Computed values

[LDA] cubic lead hafnium oxide, under 3 GPa: hole mass (harmonic mean over directions) = 0.444 m_e